We ran r2SCAN on gadolinium copper oxide [Cmce] and found that its net spin moment is 0.00 μB per atom.